Calculated properties

LaNbVSi2C in P4/mmm, #123, 1 + 1 superlattice
functional: PBEsol
D(E) averaged from about 0.4 eV below to about 0.4 eV above EF: 0.609 states/eV per atom

Mg4BC in P-3m1, #164, P-3m1 order with 100% unlike pairs
functional: HSE06
D(E) averaged from about 0.4 eV below to about 0.4 eV above EF: 0.248 states/eV per atom

Sr2Mg3GaSn4 in P-4m2, #115, neutral Sr antisite on the Mg site (5-fold site), 30-atom cell
functional: HISS
D(E) averaged from about 0.4 eV below to about 0.4 eV above EF: 0.200 states/eV per atom

HfZrSn in Pnma, #62
functional: HISS+SOC
D(E) averaged from about 0.4 eV below to about 0.4 eV above EF: 0.580 states/eV per atom

La4PdPt3Si4 in C2, #5, +1% biaxial strain in the (001) plane
functional: r2SCAN
D(E) averaged from about 0.4 eV below to about 0.4 eV above EF: 0.601 states/eV per atom
elastic strain energy: 2.222 meV atom⁻¹
mean in-plane stress σ∥ (positive = tensile): 1.644 GPa

Zr15C10N2O3 in P-1, #2, far pair
functional: AM05
D(E) averaged from about 0.4 eV below to about 0.4 eV above EF: 0.305 states/eV per atom

CuSc2CrO6 in C2/m, #12
functional: SOGGA
D(E) averaged from about 0.4 eV below to about 0.4 eV above EF: 0.402 states/eV per atom
near-EF spin polarization: 66.38 %
highest spin magnetic moment among all atomic sites: 1.729 μ_B

Nb15Co in Cmmm, #65
functional: MGGAC
D(E) averaged from about 0.4 eV below to about 0.4 eV above EF: 1.148 states/eV per atom